First-principles data

[r²SCAN] La3Ni4Ge2Si2 (Immm): number of 4s electrons per germanium atom in filled states = 1.4, normalized first moment of the occupied Ge 4s projected density of states about EF = -8.42 eV, number of 4p electrons per germanium atom in filled states = 3.1, normalized first moment of the occupied Ge 4p projected density of states about EF = -2.35 eV, number of 3p electrons per silicon atom in filled states = 3.1, normalized first moment of the occupied Si 3p projected density of states about EF = -3.19 eV
[r²SCAN] TiIrPdCu (F-43m): optical absorption per unit volume of a small spherical particle in water between 400 and 700 nm = 10 μm²/μm³, optical absorption per unit volume of a small spherical particle in water between 700 and 1350 nm = 4.3 μm²/μm³
[r²SCAN] Pd4AgZn5 (P4/mmm): imaginary part of the interband dielectric function at 0.5 eV = 51, imaginary part of the interband dielectric function at 0.75 eV = 24, imaginary part of the interband dielectric function at 1 eV = 17, imaginary part of the interband dielectric function at 1.25 eV = 11, imaginary part of the interband dielectric function at 1.5 eV = 8.3, imaginary part of the interband dielectric function at 2 eV = 6.8
[HSE] CaFeF5 (P21/c), (10-4) surface, ending in half a plane of F over half a plane of CaFeF, half a plane of F and 2 F, from the bulk band edges: surface ionization energy = 9.1 eV
[r²SCAN+rVV10] C₁₀H₁₆FeN₆O₂ (Cc): average volume of iron atoms by Bader partitioning = 11.4 Å^3, average volume of carbon atoms by Bader partitioning = 10.0 Å^3, average volume of oxygen atoms by Bader partitioning = 17.0 Å^3, average volume of nitrogen atoms by Bader partitioning = 11.7 Å^3, average volume of hydrogen atoms by Bader partitioning = 6.3 Å^3
[r²SCAN] CoNi₂InSb (P-6m2): E_f = 0.0 eV atom⁻¹
[PET-MAD-S 1.6+D3(BJ) (machine-learned potential)] C₆H₄F₄Br₂As₂ (P-1): volume = 16 Å3/atom
[r²SCAN+rVV10] Sr₄AuSb₂ (R-3m): mean imaginary part of the interband dielectric function from 800 to 2500 nm = 6.9
[r²SCAN] CaHfO (Pmmn): density = 7.71 g/cm3, decomposition energy (negative if stable) = 33 meV/atom, cohesive energy per atom = 5.87 eV atom⁻¹, density of states at the Fermi level = 0.25 per eV per atom
[r²SCAN with HSE06 band edges] tetragonal BaO₂, C-for-O substitution (C_O), in equilibrium with the phases into which the crystal would decompose: formation energy for EF in the middle of the band gap = 5.26 eV
[r²SCAN+rVV10] NbP2S6 (P1): Weiss constant θ = 11 K
[HSE] Bi₂O₃(SeO₄) (P1): maximum absolute local magnetic moment on O (atomic-sphere integration) = 0.68 μB
[r²SCAN] K₂NpTa₃O₁₂ (R-3m): mh* (ab plane) = 4.4 m_0, hole effective mass along c = 1.6 m_0
[r²SCAN] Ba₂Pb₃O₈ (C2/m): linear pressure coefficient of Eg = 32.7 meV/GPa, calculated band gap volume deformation potential = -2.80 eV, calculated derivative of the smallest direct gap with respect to ln V = -3.53 eV, bulk modulus −V(∂P/∂V) = 85.6 GPa
[r²SCAN] Mg₆Ag₅Sn (Immm): number of 4d electrons per silver atom in filled states = 9.9, normalized first moment of the occupied Ag 4d projected density of states about EF = -5.46 eV, number of 5s electrons per tin atom in filled states = 1.8, normalized first moment of the occupied Sn 5s projected density of states about EF = -7.69 eV, number of 5p electrons per tin atom in filled states = 4.1, normalized first moment of the occupied Sn 5p projected density of states about EF = -3.08 eV
[r²SCAN] SrLa₂H₈ (Immm): density-of-states mass of conduction electrons = 1.8 m_0, effective density of states for electrons at T = 300 K = 6.1e+19 per cm³, ΔE to next CB = 1.24 eV, hole mass = 0.48 m_0, effective hole mass for density of states calculations = 0.84 m_0, VB effective density of states at 300 K = 1.9e+19 per cm³
[PET-OMat-S (machine-learned potential)] ordered Ba₀.₅Ca₀.₅N₂ (C2), -1% biaxial strain in the (001) plane: volume = 16 Å3/atom
[RPA] Cr₂N (P-31m), on the r2SCAN structure: crystal cohesive energy = 4.38 eV atom⁻¹ [measured: cohesive energy = 4.78 eV per atom (hexagonal, atomization enthalpy at 298 K, thermochemical cycle)]
[r²SCAN] Sc₅NiIn₄ (P4/mmm): logarithmic derivative of the magnetic moment with respect to volume = 0.58, bulk modulus −V(∂P/∂V) = 77.8 GPa
[r²SCAN+U] maricite-type NaFePO₄: electron effective mass me* along the b direction = 4.9 m_0, me* along c = 25 m_0, a-axis electron effective mass = 28 m_0
[r²SCAN] SrPd₄Ga₂ (P4₂/mnm): Re εr at 633 nm wavelength = -6.5, imaginary part of the relative permittivity at 633 nm = 18
[vdW-DF2] B₆PBi₃Sb₂ (P3m1), +0.8% uniaxial strain along [1-100]: strain energy Es = 0.525 meV/atom, stress along the uniaxial loading direction (positive for tension) = 1.090 GPa
[r²SCAN+rVV10] Pb–O–Bi–Al–Si glass (18.3 at.% Pb, 57.5 at.% O, 12.2 at.% Bi, 6.1 at.% Al and 5.9 at.% Si) (remark: a learned potential made the glass): electronic dielectric constant = 4.41, static dielectric constant = 17.4
[r²SCAN and r²SCAN+rVV10] Ag₂CdSiTeSe₃ (Cm) (remark: signs depend on the cell's orientation): electronic contribution to the electro-optic coefficient r13 = -3.19 pm/V, electronic contribution to the electro-optic coefficient r51 = -3.16 pm/V, electronic contribution to the electro-optic coefficient r11 = -2.08 pm/V, electronic contribution to the electro-optic coefficient r23 = 0.85 pm/V, electronic contribution to the electro-optic coefficient r42 = 0.83 pm/V, electronic contribution to the electro-optic coefficient r53 = -1.70 pm/V
[PET-MAD-S 1.6 (machine-learned potential)] GaAuBi2 (R3m) (remark: without LO-TO splitting): highest optical phonon frequency at Γ = 176 cm^-1
[r²SCAN] YbPuRu₂ (R-3m): spectral reflectance R(λ) at 450 nm = 54 %, spectral reflectance R(λ) at 550 nm = 52 %, spectral reflectance R(λ) at 633 nm = 51 %, spectral reflectance R(λ) at 650 nm = 51 %
[GGA-PBEsol] RbAlS₂ (Ama2): volume = 31 Å3/atom
[GGA-PBEsol] ordered CdSe₀.₆Te₀.₄ (Imm2): volume = 30 Å3/atom
[r²SCAN] YbPdIn₄ (Cmcm): plasma frequency ωp = 4.46 eV, root-mean-square Fermi velocity = 6.32 ×10⁵ m/s, product of electrical resistivity ρ and carrier mean free path λ = 16.5 ×10⁻¹⁶ Ω m², lowest free-carrier plasma energy = 3.61 eV, highest plasma frequency ωp in any direction = 5.21 eV, resistivity–mean free path product along the best axis = 12.5 ×10⁻¹⁶ Ω m²
[r²SCAN+U] BiFe(BO₃)₂ (R-3): root-mean-square displacement of Bi along one axis at 0 K = 0.032 Å, root-mean-square displacement of Fe along one axis at 0 K = 0.039 Å, root-mean-square displacement of B along one axis at 0 K = 0.052 Å, root-mean-square displacement of O along one axis at 0 K = 0.058 Å
[revPBE0] GdNaS₂ (R-3m): maximum spin magnetic moment on a single atom = 6.857 μB
[PET-OMat-S (machine-learned potential)] rock-salt TaC (Fm-3m), -1.6% biaxial strain in the (110) plane: strain energy Es = 11.09 meV/atom, average in-plane stress (tensile positive) = -10.13 GPa